Calculated properties

With DFT (r2SCAN), we obtain for PdPtZn₂ (space group P4/mmm) a modulus of rigidity of 68 GPa and a Young's modulus E of 181 GPa.
With r²SCAN+U, we obtain for Y₂V₂O₇ (space group P1̄) a modulus of rigidity of 40.0 GPa, a Young's modulus E of 107 GPa, a Poisson's ratio ν of 0.34, a density of 4.07 g cm⁻³, a bulk modulus −V(∂P/∂V) of 111 GPa and an elastic anisotropy index Aᵁ of 1.2.
With r²SCAN+rVV10, we obtain for ZnScGaO4 (space group P4122) a modulus of rigidity of 78 GPa and a Young's modulus E of 205 GPa.
Calculations on C₇H₁₆F₃NO₃S (space group P1̄) with r²SCAN+rVV10 yield a modulus of rigidity of 4.7 GPa, a Young's modulus E of 12.1 GPa, a Poisson's ratio ν of 0.30, a density of 1.46 g cm⁻³, a bulk modulus −V(∂P/∂V) of 10.0 GPa and an elastic anisotropy index Aᵁ of 2.9.
Calculations on La₆Pd₁₃Zn₄ (space group Im3̄m) with DFT (r2SCAN) yield a modulus of rigidity of 36.2 GPa, a Young's modulus E of 97.4 GPa, a Poisson's ratio ν of 0.35, a density of 8.98 g cm⁻³, a bulk modulus −V(∂P/∂V) of 106 GPa and an elastic anisotropy index Aᵁ of 0.49.
With DFT (r2SCAN), we obtain for α-La₂W₂O₉ a modulus of rigidity of 43 GPa and a Young's modulus E of 112 GPa.
With DFT (r2SCAN), we obtain for Y₂PdZn₃Al₄ (space group P4̄m2) a modulus of rigidity of 43.6 GPa, a Young's modulus E of 113 GPa, a Poisson's ratio ν of 0.30, a density of 5.35 g cm⁻³, a bulk modulus −V(∂P/∂V) of 91.4 GPa and an elastic anisotropy index Aᵁ of 0.39.
Calculations on Er₂NiIn₂Sn₄ (space group Cmmm) with r²SCAN+rVV10 yield a modulus of rigidity of 44 GPa and a Young's modulus E of 109 GPa.
With DFT (r2SCAN), we obtain for arsenopyrite-type RuSbTe a modulus of rigidity of 78 GPa and a Young's modulus E of 191 GPa.
With r²SCAN+rVV10, we obtain for NdNiGa₂ (space group Cmmm) a modulus of rigidity of 57 GPa and a Young's modulus E of 145 GPa.
Calculations on Ti₃RhGa₂ (space group P4/mmm) with DFT (r2SCAN) yield a modulus of rigidity of 70.1 GPa, a Young's modulus E of 181 GPa, a Poisson's ratio ν of 0.29, a density of 6.96 g cm⁻³, a bulk modulus −V(∂P/∂V) of 141 GPa and an elastic anisotropy index Aᵁ of 0.16.
Calculations on SrAu₄GaAl₈ (space group P4mm) with DFT (r2SCAN) yield a modulus of rigidity of 44.1 GPa, a Young's modulus E of 115 GPa, a Poisson's ratio ν of 0.31, a density of 7.22 g cm⁻³, a bulk modulus −V(∂P/∂V) of 99.1 GPa and an elastic anisotropy index Aᵁ of 0.29.
Calculations on Fe₃Ir₅ (space group Cmmm) with DFT (r2SCAN) yield a modulus of rigidity of 140 GPa and a Young's modulus E of 359 GPa.
Calculations on Fe₂RhAu (space group P4/mmm) with DFT (r2SCAN) yield a modulus of rigidity of 73.3 GPa, a Young's modulus E of 195 GPa, a Poisson's ratio ν of 0.33, a density of 12.2 g cm⁻³, a bulk modulus −V(∂P/∂V) of 188 GPa and an elastic anisotropy index Aᵁ of 1.1.
With r²SCAN+rVV10, we obtain for Cu₂GeTe₂Se (space group Cmc2₁) a modulus of rigidity of 26 GPa and a Young's modulus E of 68 GPa.
Calculations on Ti4Pd3Cu4 (space group Immm) with DFT (r2SCAN) yield a modulus of rigidity of 46.9 GPa, a Young's modulus E of 128 GPa, a Poisson's ratio ν of 0.37, a density of 8.17 g cm⁻³, a bulk modulus −V(∂P/∂V) of 157 GPa and an elastic anisotropy index Aᵁ of 5.5.